{"compound": "TiNiLa2O6", "space_group": "Fm-3m", "method": "SevenNet-0 (machine-learned potential)", "cell volume (Z = 4) [Å³]": 488.0, "volume per atom [Å³]": 12.20}